| Compound | Symmetry | Method | Result |
|---|---|---|---|
| triclinic Sb<sub>2</sub>SiSe<sub>5</sub> | P-1 | HSE06+D3 | unit cell volume (16 atoms) 441.4 Å³ |
| tetragonal NiSe | P4/nmm | rev-vdW-DF2 | unit cell volume 69.19 Å³; number of formula units Z 2; volume per atom 17.30 Å³ |
| Pt | Fm-3m | DFT-r2SCAN | unit cell volume (4 atoms) 61.63 Å³; volume per atom 15.41 Å³ |
| triclinic Hf<sub>2</sub>Zr<sub>4</sub>Ga<sub>3</sub>N<sub>3</sub> | P1 | GAM | unit cell volume 193.4 Å³; number of formula units Z 1 |
| hexagonal Zr<sub>3</sub>Ir<sub>2</sub>RhIn<sub>3</sub> | P-62m | DFT-r2SCAN | unit cell volume 169.1 Å³; number of atoms in the cell 9; volume per atom 18.79 Å³ |
| hexagonal CsNaSe | P-6m2 | MS-B86bl | unit cell volume (Z = 1) 115.6 Å³; volume per atom 38.53 Å³ |
| orthorhombic MnFePtNi | Pmmm | SevenNet-l3i5 (machine-learned potential) | unit cell volume (Z = 1) 50.71 Å³ |
| orthorhombic MgCd<sub>2</sub>Cu | Fmmm | SevenNet-l3i5 (machine-learned potential) | unit cell volume 294.6 Å³; number of atoms in the cell 16 |